Computed values

Cd3V (space group Pm-3m) by MS0 (remark: doubtful: the cell isn't fully relaxed) → cell volume V (4 atoms) 76.72 Å³
Si2GeSn (space group P3m1) by r2SCAN → cell volume V 191.1 Å³, number of formula units Z 2, volume per atom 23.89 Å³